DFT results

Calculations on the Fe-Co compound Fe8Co (space group I4/mmm) with DFT-r2SCAN yield a volume of 11.6 Å³ per atom.
With r²SCAN shifted to the HSE06 gap, we obtain for NaAgGaF6 (space group P42nm) a real part of the refractive index at 589 nm with the electric field perpendicular to c of 1.70 and a refractive index along the c axis at 589 nm of 1.57.
With r²SCAN with HSE06 band edges, we obtain for the Co_Ca defect in walstromite (BaCa2O9Si3) (2i site at (0.27, 0.22, 0.49)) a transition level ε(+1/+2) measured down from the CBM of 6.39 eV, a transition level ε(0/+1) measured from the VBM of 1.70 eV, a transition level ε(0/+1) measured down from the CBM of 4.81 eV, a transition level ε(-1/0) measured from the VBM of 4.92 eV and a transition level ε(-1/0) measured down from the CBM of 1.59 eV.
Calculations on the Hf-Zr-Co compound HfZrCo (space group Fddd) with DFT-r2SCAN yield a volume of 18.1 Å³ per atom.
Calculations on NiPtZn2 (space group Fm-3m) with DFT-r2SCAN yield an ε2 at 3 eV excluding the intraband (Drude) term of 9.6 and an ε2 at 5 eV excluding the intraband (Drude) term of 7.1.
Calculations on the Cu-Ga compound Cu3Ga (space group Imm2) with DFT-r2SCAN yield a D(EF) of 0.26 per eV per atom.
With DFT-r2SCAN, we obtain for Ce2Np2N7 (space group Fd-3m) a volume of 14.0 Å³ per atom.
Calculations on GdIr2Si2 (gadolinium iridium silicide) (space group P4/nmm) with DFT-r2SCAN yield a highest spin moment in any atom-centred sphere of 7.09 Bohr magnetons.
With r²SCAN+rVV10, we obtain for KCaSmBr6 (potassium calcium samarium bromide) (space group P-31c) a hole eff. mass (ab plane) of 14 m_e and a hole eff. mass (c direction) of 1.2 m_e.
Calculations on holes in NaLiS (space group P4/nmm) with r²SCAN+SOC yield a thermopower at 600 K for a doping level of 1e+18 cm⁻³ of 762 uV/K, a thermopower at 600 K for a doping level of 1e+19 cm⁻³ of 564 uV/K, a thermopower at 600 K for a doping level of 1e+20 cm⁻³ of 367 uV/K and a thermopower at 600 K for a doping level of 1e+21 cm⁻³ of 178 uV/K.
With G0W0@r²SCAN, we obtain for Sr2Sc2O5 (strontium scandium oxide) (space group C2/m) a minimum direct gap from r²SCAN-based G₀W₀ of 5.86 eV and an energy of the minimum direct gap above Eg in r²SCAN-based G₀W₀ of 0.06 eV.
With DFT-HSE06, we obtain for BNaO3Rb2 (space group C2) a calculated band gap of 4.39 eV.
Calculations on B4H16NaSc (space group Cmcm) with DFT-r2SCAN yield a directionally averaged high-frequency permittivity of 2.50.
With r²SCAN+D3(BJ)-ATM+SOC, we obtain for In2Ga3Sb3As2 (space group R3m) a volume of 28.4 Å³ per atom.
Calculations on holes in BaCa2Bi2 (space group P-3m1) with HSE06+SOC yield a (PF/τ)_max (300 K) of 7.4 ×10¹⁰ W/(m K² s), a (PF/τ)_max (600 K) of 21 ×10¹⁰ W/(m K² s) and a (PF/τ)_max (900 K) of 31 ×10¹⁰ W/(m K² s).
Calculations on AsB6 (space group R-3m) with DFT-r2SCAN yield a frequency of the highest phonon mode of 1034 cm^-1, a mean phonon frequency of 651 cm^-1, a Debye temp. (from avg. phonon frequency) of 1249 K, a widest phononic band gap of 41 cm^-1, a ZPVE of 121.1 meV atom⁻¹ and a specific heat cv at 298 K of 0.610 J/g·K. In experiments on it, the Debye temperature is 940 K (boron carbide type, rhombohedral, from elastic constants, from sound velocities).